With MACE-MPA-0 (machine-learned potential), we obtain for Ni$_{4}$Co (space group No. 87) a unit cell volume of 109.6 Å³, a number of atoms in the cell of 10 and a volume per atom of 10.96 Å³. With r²SCAN, we obtain for Al$_{4}$NAs$_{2}$P (space group No. 82) a unit cell volume (Z = 2) of 293.3 Å³. Calculations on HfSb$_{3}$ (space group No. 63) with PBEsol yield a unit-cell volume of 382.2 Å³ and a number of formula units Z of 4. With LDA, we obtain for ZnC$_{2}$Se$_{2}$ (space group No. 7) a volume of the conventional unit cell (Z = 2) of 147.9 Å³. With PBEsol, we obtain for In4SiCS2 (space group I-42m) a cell volume V of 374.8 Å³, a number of atoms in the cell of 16 and a volume per atom of 23.42 Å³. With mBEEF, we obtain for CdZnCsBO$_{3}$Cl$_{2}$ (space group No. 146) a volume of the unit cell (hexagonal axes) of 685.1 Å³ and a number of atoms in the cell of 27. With PBE, we obtain for Gd$_{6}$C$_{3}$Cl$_{5}$ (space group No. 12) a cell volume of 629.4 Å³ and a number of formula units Z of 2. With PBE, we obtain for zinc blende gallium antimonide (space group No. 216) a unit-cell volume (Z = 4) of 240.0 Å³.